Computed values

- Nb5Ru10ZnB4 in P4/m: r2SCAN Im ε$_{inter}$ at ħω = 3 eV 30, Im ε$_{inter}$ at ħω = 5 eV 14
- Bi6TaO12 in R-3: r2SCAN Im ε$_{inter}$ at ħω = 3 eV 0.20, Im ε$_{inter}$ at ħω = 5 eV 8.6
- PdInBi in No. 216: r2SCAN Im ε$_{inter}$ at ħω = 0.5 eV 43, Im ε$_{inter}$ at ħω = 0.75 eV 43, Im ε$_{inter}$ at ħω = 1 eV 26, Im ε$_{inter}$ at ħω = 1.25 eV 23, Im ε$_{inter}$ at ħω = 1.5 eV 28, Im ε$_{inter}$ at ħω = 2 eV 23
- Mg$_8$Sn$_2$Bi in No. 12: r2SCAN Im ε$_{inter}$ at ħω = 0.5 eV 87, Im ε$_{inter}$ at ħω = 0.75 eV 64, Im ε$_{inter}$ at ħω = 1 eV 48, Im ε$_{inter}$ at ħω = 1.25 eV 42, Im ε$_{inter}$ at ħω = 1.5 eV 39, Im ε$_{inter}$ at ħω = 2 eV 30
- Sc$_3$Rh$_3$Ge$_2$As in No. 189: r2SCAN Im ε$_{inter}$ at ħω = 3 eV 18, Im ε$_{inter}$ at ħω = 5 eV 8.4
- Sc$_5$As$_4$Te in No. 71: r2SCAN Im ε$_{inter}$ at ħω = 3 eV 12, Im ε$_{inter}$ at ħω = 5 eV 8.3
- Rh4Sn3P in Pm: r2SCAN Im ε$_{inter}$ at ħω = 3 eV 14, Im ε$_{inter}$ at ħω = 5 eV 10
- Y5TaRu6 in Immm: r2SCAN Im ε$_{inter}$ at ħω = 0.5 eV 46, Im ε$_{inter}$ at ħω = 0.75 eV 20, Im ε$_{inter}$ at ħω = 1 eV 12, Im ε$_{inter}$ at ħω = 1.25 eV 16, Im ε$_{inter}$ at ħω = 1.5 eV 15, Im ε$_{inter}$ at ħω = 2 eV 15
- TaNbNi in No. 70: r2SCAN Im ε$_{inter}$ at ħω = 3 eV 17, Im ε$_{inter}$ at ħω = 5 eV 13
- V$_3$Pd in No. 65: r2SCAN Im ε$_{inter}$ at ħω = 0.5 eV 115, Im ε$_{inter}$ at ħω = 0.75 eV 70, Im ε$_{inter}$ at ħω = 1 eV 55, Im ε$_{inter}$ at ħω = 1.25 eV 42, Im ε$_{inter}$ at ħω = 1.5 eV 33, Im ε$_{inter}$ at ħω = 2 eV 29
- Zr$_2$MoIr in No. 225: r2SCAN Im ε$_{inter}$ at ħω = 3 eV 28, Im ε$_{inter}$ at ħω = 5 eV 12
- Mg3Rh3Ga2 in Immm: r2SCAN Im ε$_{inter}$ at ħω = 0.5 eV 60, Im ε$_{inter}$ at ħω = 0.75 eV 45, Im ε$_{inter}$ at ħω = 1 eV 31, Im ε$_{inter}$ at ħω = 1.25 eV 27, Im ε$_{inter}$ at ħω = 1.5 eV 25, Im ε$_{inter}$ at ħω = 2 eV 18